Calculated properties

Rb₂SiCl₆ [Fm-3m] by r2SCAN+SOC => SO split-off energy 0.070 eV, valence-band spin splitting 0.00 meV, α (VB spin splitting) 0.00 eV Å, conduction band spin-splitting energy 0.00 meV, conduction-band spin-splitting coefficient α 0.00 eV Å
Ca₃Se₂S [Immm] by r2SCAN+SOC => SO split-off energy 0.32 eV, valence-band spin splitting 0.00 meV, α (VB spin splitting) 0.00 eV Å, conduction band spin-splitting energy 0.00 meV, conduction-band spin-splitting coefficient α 0.00 eV Å
CsK₂CoH₆ (cesium potassium cobalt hydride) [R-3] by r2SCAN+SOC => SO split-off energy 0.10 eV, valence-band spin splitting 0.00 meV, α (VB spin splitting) 0.00 eV Å, conduction band spin-splitting energy 0.00 meV, conduction-band spin-splitting coefficient α 0.00 eV Å
MgCuP (magnesium copper phosphide) [F-43m] by r2SCAN+SOC => SO split-off energy 0.035 eV, valence-band spin splitting 0.00 meV, conduction band spin-splitting energy 0.00 meV
LiScSe₂ (lithium scandium selenide) [R-3m] by r2SCAN+SOC => SO split-off energy 0.43 eV, valence-band spin splitting 0.00 meV, α (VB spin splitting) 0.00 eV Å, conduction band spin-splitting energy 0.00 meV, conduction-band spin-splitting coefficient α 0.00 eV Å
In₃AsP₂ [Cc] by r2SCAN+SOC => SO split-off energy 0.18 eV, valence-band spin splitting 0.00 meV, conduction band spin-splitting energy 0.00 meV
K6Cl5F [C2/m] by r2SCAN+SOC => SO split-off energy 0.11 eV, valence-band spin splitting 0.00 meV, α (VB spin splitting) 0.00 eV Å, conduction band spin-splitting energy 0.00 meV, conduction-band spin-splitting coefficient α 0.00 eV Å
CaSe (calcium selenide) [R3m] by r2SCAN+SOC => SO split-off energy 0.35 eV, valence-band spin splitting 0.00 meV, conduction band spin-splitting energy 0.00 meV
LiAgThSe₃ (lithium silver thorium selenide) [Cmcm] by r2SCAN+SOC => SO split-off energy 0.17 eV, valence-band spin splitting 0.00 meV, α (VB spin splitting) 0.00 eV Å, conduction band spin-splitting energy 0.00 meV, conduction-band spin-splitting coefficient α 0.00 eV Å
defect chalcopyrite Al₂HgSe₄ by r2SCAN+SOC => SO split-off energy 0.36 eV, valence-band spin splitting 0.00 meV, α (VB spin splitting) 0.09 eV Å, conduction band spin-splitting energy 0.00 meV